ZnMnY2C (P4/mmm, tetragonal) / HSEsol (remark: doubtful) / mean atomic volume: 19.3 Å^3/atom
C4H6S3 (P21/c, monoclinic) / r²SCAN+rVV10 / E above hull: 113 meV atom⁻¹ / atomisation energy per atom: 4.20 eV/atom / mass density: 1.61 g cm⁻³
Ru2CeGe2 (I4/mmm, tetragonal) / r²SCAN / ⟨q_Bader⟩(Ce): 1.58 e / ⟨q_Bader⟩(Ru): -0.60 e / ⟨q_Bader⟩(Ge): -0.19 e
Nb3Ba7O15 (P1, triclinic) / r²SCAN / band gap pressure coefficient: 3.4 meV/GPa / calculated V(dE_g/dV): -0.26 eV / calculated hydrostatic deformation potential of the lowest direct gap (dE/d ln V): 0.14 eV / bulk modulus B: 76.9 GPa
Cd2Eu2As3 (C2/m, monoclinic) / r²SCAN+rVV10 / elastic constant C11: 96.8 GPa / elastic constant C12: 24.4 GPa / elastic constant C13: 32.2 GPa / elastic constant C22: 107 GPa / elastic constant C23: 46.0 GPa / elastic constant C33: 89.7 GPa
In6IrMg2Sc2 (P4/mmm, tetragonal) / r²SCAN / mean atomic volume: 21.7 Å^3/atom
a-Ta–O (28.6 at.% Ta and 71.4 at.% O), Fe substitutional on Ta (FeTa), average over sites / HSE (remark: this method missed its lab check; a learned potential made the glass) / ε_vert(0→-1) − E_VBM: 3.09 eV / vertical (Franck–Condon) 0 → -1 transition level below the CBM: 1.80 eV / ε_vert(-1→-2) − E_VBM: 3.16 eV / vertical (Franck–Condon) -1 → -2 transition level below the CBM: 1.72 eV / ε_vert(-2→-1) − E_VBM: 0.48 eV / vertical (Franck–Condon) -2 → -1 transition level below the CBM: 4.41 eV
MgAg2SiTe4 (I-42m, tetragonal) / r²SCANh, of the electrons alone, at long wavelengths / Δn: 0.140 / index of refraction: 2.696
barium tetragermanate (P321, trigonal) / r²SCAN / E above hull: 0.0 meV atom⁻¹ / atomisation energy per atom: 5.18 eV/atom / mass density: 5.10 g cm⁻³ [experiment: BaGe4O9 (hexagonal): density = 5.09 g/cm³]
Ru3ZrSc2 (P-3m1, trigonal) / r²SCAN / CIELAB lightness L*: 74 / CIELAB a* (+ red, − green): -2 / CIE 1976 b* coordinate: 4 / C*_ab: 5
Mg2NaKGe4O10F2 (C2/m, monoclinic) / HSE / electron effective mass: 0.44 m₀
SnLa2Te(22-1) surface (C2/c, monoclinic) / r²SCAN+rVV10 / surface energy per unit area: 0.89 J m⁻²
C7H6ClNO5 (P-1, triclinic) / r²SCAN+rVV10 / m_e* (DOS): 5.3 m₀ / effective DOS N_c (T = 300 K): 3.1e+20 cm⁻³ / CB1–CB2 separation: 0.05 eV / m_h: 6.8 m₀ / hole DOS effective mass: 7.0 m₀ / effective density of states in the valence band at 300 K: 4.7e+20 cm⁻³
CdCu2GeTeSe3 (Cm, monoclinic) / r²SCAN+rVV10 / modulus of elasticity in shear: 23.7 GPa / Young's modulus: 63.3 GPa / transverse contraction ratio: 0.33 / mass density: 5.84 g cm⁻³ / bulk modulus B: 63.4 GPa / universal anisotropy factor A_U: 0.93
Al2CuPd2MgY3 (Amm2, orthorhombic) / r²SCAN / CIELAB lightness L*: 79 / CIELAB a* (+ red, − green): 0.00 / CIE 1976 b* coordinate: 3 / C*_ab: 3
ZnRu2Nb (Fm-3m, cubic) / r²SCAN (remark: metallic, and in good metals electrons carry most of the heat) / Pugh's ductility index (B/G): 2.68 / longitudinal sound velocity: 5.85 km s⁻¹ / speed of sound (transverse waves): 2.92 km s⁻¹ / mean sound velocity v_m: 3.27 km s⁻¹ / Debye temperature (Θ_D): 400 K / lower limit of lattice thermal conductivity: 1.1 W/(m K)